First-principles data

Crystal & Space group & Case & Theory & Mean phonon Γ/ω at 600 K (r2SCAN BTE) [%] \\
\hline
Cu2CdGeTeS3 & Cm, No. 8 & temperature: 600 & Boltzmann equation in r2SCAN & 7.06 \\